Calculated properties

spin-polarised G0W0@HSE06 (with r2SCAN+U's spin-orbit coupling added) run on Cu2MnGeO4 (Pmn21), start: HSE06 finished: Eg (HSE06+G0W0+SOC) = 1.44 eV, energy separation between spin-up and spin-down conduction band minima from one-shot GW on HSE06 with spin-orbit interaction = 0.00 eV, energy of the lowest unoccupied d state above the CBM (G0W0 on HSE06, with SOC) = 3.52 eV